Computed values

Cu(HSeO3)2 (copper(II) hydrogen selenite) (space group P21/c, No. 14) by r²SCAN+rVV10 -> per-axis rms displacement of Cu atoms from equilibrium at 298 K 0.111 angstrom, per-axis rms displacement of H atoms from equilibrium at 298 K 0.169 angstrom, per-axis rms displacement of Se atoms from equilibrium at 298 K 0.111 angstrom, per-axis rms displacement of O atoms from equilibrium at 298 K 0.135 angstrom
NiGa(BO3)2 (space group P-1) by r²SCAN+U -> per-axis rms displacement of Ni atoms from equilibrium at 298 K 0.054 angstrom, per-axis rms displacement of Ga atoms from equilibrium at 298 K 0.061 angstrom, per-axis rms displacement of B atoms from equilibrium at 298 K 0.064 angstrom, per-axis rms displacement of O atoms from equilibrium at 298 K 0.068 angstrom